We ran r2SCAN meta-GGA on Cu2 O7 Sr4 (Cmmm) and found that its net magnetic moment μ is 0.0 μ_B/atom.
When Fe1 Pd2 Pt5 (I4/mmm) (pressure: 1.5 GPa) is calculated with BEEF-vdW, the net magnetic moment μ is 0.7 μ_B/atom.
We ran r2SCAN meta-GGA on Na1 O8 Pu1 Se1 W1 (I-4) and found that its net magnetic moment μ is 0.4 μ_B/atom.
When InVO4 (Pnc2) is calculated with r2SCAN meta-GGA, the net magnetic moment μ is 0.0 μ_B/atom.
We ran r²SCAN+U+rVV10 on Rb2HgMnCl6 (Fm-3m) and found that its net magnetic moment μ is 0.0 μ_B/atom.
We ran PBEsol+SOC on FeCoPd6 (P4/mmm) (-2.25% biaxial strain in the (001) plane) and found that its net magnetic moment μ is 0.9 μ_B/atom.
When In5 S8 (F-43m) is calculated with r2SCAN meta-GGA, the net magnetic moment μ is 0.1 μ_B/atom.
We ran r2SCAN meta-GGA on Fe1 Ga6 Y2 (Fm-3m) and found that its net magnetic moment μ is 0.2 μ_B/atom.
When Fe1 Ga1 Ir1 Mn1 (F-43m) is calculated with r2SCAN meta-GGA, the net magnetic moment μ is 0.0 μ_B/atom.
We ran HSE06 hybrid DFT on MgTi2O2(PO4)2 (P21/c) and found that its net magnetic moment μ is 0.0 μ_B/atom.
We ran DFT-LDA on Al3 Co2 Fe7 (Immm) (Immm atomic arrangement with 67% mixed pairs) and found that its net magnetic moment μ is 1.3 μ_B/atom.
We ran r²SCAN+U on Ba2 I8 Np1 (C2/m) and found that its net magnetic moment μ is 0.0 μ_B/atom.
When Al2 Mn1 Rh3 (P4/mmm) is calculated with r2SCAN meta-GGA, the net magnetic moment μ is 0.0 μ_B/atom.
When Ba6 Bi4 O1 (P4/mnc) is calculated with r²SCAN+rVV10, the net magnetic moment μ is 0.0 μ_B/atom.
We ran HSE06 hybrid DFT on InNbO4 (P2/c) and found that its net magnetic moment μ is 0.0 μ_B/atom.
We ran r2SCAN meta-GGA on Bi3 Ir1 O7 (P-1) and found that its net magnetic moment μ is 0.0 μ_B/atom.
We ran r2SCAN meta-GGA on Al2 Cu1 Li5 (Pbam) and found that its net magnetic moment μ is 0.0 μ_B/atom.
We ran r2SCAN meta-GGA on C1 Mn1 N2 (R-3m) and found that its net magnetic moment μ is 0.0 μ_B/atom.
When Hf1 N4 Sc4 (Cm) is calculated with r2SCAN meta-GGA, the net magnetic moment μ is 0.0 μ_B/atom.
When U4Os7Ge6 (Im-3m) is calculated with r2SCAN meta-GGA, the net magnetic moment μ is 0.4 μ_B/atom.
We ran r2SCAN meta-GGA on Y5Ni2Si (I4/mcm) and found that its net magnetic moment μ is 0.0 μ_B/atom.
We ran r²SCAN+rVV10 on Cr3 In1 Te8 V1 (R3m) and found that its net magnetic moment μ is 0.8 μ_B/atom.
When Cs2 Se1 Te2 (Cc) is calculated with DFT (PBEsol), the net magnetic moment μ is 0.0 μ_B/atom.
We ran r²SCANh on Bi1 Na1 Ni1 O6 W1 (Pc) and found that its net magnetic moment μ is 0.0 μ_B/atom.